Mn6FeGaO2 (Fm-3m) by LDA (VWN) => average DOS within approximately ±0.2 eV of the Fermi level 0.680 states/eV per atom, near-E_F spin polarization -17.02 %, maximum site-projected spin moment 2.886 μB